Calculated properties

triclinic C₁₂H₁₂Na₂O₁₄Rb₂ (space group #2) by HSE06 → clamped-ion dielectric permittivity ε(∞) 2.30, refr. index 1.52, Δn 0.064, below-bandgap Fresnel reflectance 0.042, electronic part of the polarisability (α_el) 32.3 Å³ per formula unit
orthorhombic Y₂ZnS₄ (space group #62) by r2SCAN → clamped-ion dielectric permittivity ε(∞) 5.43, vibrational part of the static dielectric constant 7.62, refr. index 2.33, Δn 0.017, below-bandgap Fresnel reflectance 0.159, electronic part of the polarisability (α_el) 23.9 Å³ per formula unit
rock-salt RbBr, at the r2SCAN+rVV10 geometry by r2SCAN+rVV10 with independent particles and G0W0's gap → clamped-ion dielectric permittivity ε(∞) 2.33; vs experiment: electronic permittivity = 2.33 (rock-salt, square of optical refractive index)
K2VF5·H2O (space group C2/c) by r2SCAN+U and PBEsol+U (remark: has imaginary modes) → clamped-ion dielectric permittivity ε(∞) 2.17, refr. index 1.47, Δn 0.041, below-bandgap Fresnel reflectance 0.037, electronic part of the polarisability (α_el) 10.0 Å³ per formula unit, highest polar LO phonon frequency 3412 1/cm
WO3 (space group Pnma) by HSE06 → clamped-ion dielectric permittivity ε(∞) 6.92, refr. index 2.63, Δn 0.036, below-bandgap Fresnel reflectance 0.202, electronic part of the polarisability (α_el) 8.27 Å³ per formula unit; vs experiment: WO3 (P21/c): electronic permittivity = 5 (300 K), refractive index = 2.3, size of the birefringence = 0.42 (single crystal, 298 K, maximum birefringence, modified Chaulnes method)
Ni2Pt3O8 (space group C2/m) by r2SCAN+U and HSE06 → clamped-ion dielectric permittivity ε(∞) 5.99, vibrational part of the static dielectric constant 3.02, refr. index 2.45, Δn 0.416, below-bandgap Fresnel reflectance 0.176, electronic part of the polarisability (α_el) 21.9 Å³ per formula unit
CsNaS (space group P4/nmm) by HSE06 → clamped-ion dielectric permittivity ε(∞) 3.55, refr. index 1.88, Δn 0.007, below-bandgap Fresnel reflectance 0.094, electronic part of the polarisability (α_el) 9.71 Å³ per formula unit
BiCu2GaSe4 (space group I-42m) by HSE06 → clamped-ion dielectric permittivity ε(∞) 9.19, refr. index 3.03, Δn 0.217, below-bandgap Fresnel reflectance 0.254, electronic part of the polarisability (α_el) 33.9 Å³ per formula unit